[PBEsol] GaPtIrLi (F-43m): resistivity ρ at 300 K = 2.9 uOhm cm